DFT results

We ran HSE06 on Ruddlesden–Popper Ba3Zr2O7 and found that its cell volume (Z = 2) is 382.8 Å³.
When orthorhombic TaCo2B4 (Immm) is calculated with r²SCAN-L, the cell volume is 118.0 Å³ and the number of formula units Z is 2.
When La2PtAuGe4 (P-1) is calculated with PBEsol, the cell volume V is 338.3 Å³ and the number of formula units Z is 2.
We ran r²SCAN on triclinic Mn10Fe10B19 (P1) and found that its volume of the unit cell (Z = 1) is 325.6 Å³ and its volume per atom is 8.350 Å³.
We ran r²SCAN+rVV10 on monoclinic CsSc2Cl7 (P21/m) and found that its unit cell volume (Z = 2) is 552.6 Å³.
We ran PET-OMat-S+D3(BJ) (machine-learned potential) on orthorhombic AgZnCdTlS4 (Aem2) and found that its conventional cell volume is 757.1 Å³ and its number of formula units Z is 4.
We ran TM on trigonal BaSbAsO6 (P312) and found that its cell volume (Z = 1) is 132.6 Å³ and its volume per atom is 14.73 Å³.
When tetragonal Fr2VOF5 (I4mm) is calculated with HSE06, the unit cell volume is 403.3 Å³ and the number of atoms in the cell is 18.